DFT results

With r2SCAN+rVV10 with HSE06 band edges, we obtain for monoclinic Nb2O5(100) with a cubic MgAl2O4(111) overlayer an Ev(MgAl2O4) - Ev(Nb2O5) of -0.11 eV and an Ec(MgAl2O4) - Ec(Nb2O5) of 3.06 eV.
Calculations on SiO2(101) [I-42d] with a rhombohedral YOF(0001) overlayer with r2SCAN+rVV10 with HSE06 band edges yield an Ev(YOF) - Ev(SiO2) of 1.03 eV and an Ec(YOF) - Ec(SiO2) of -0.14 eV.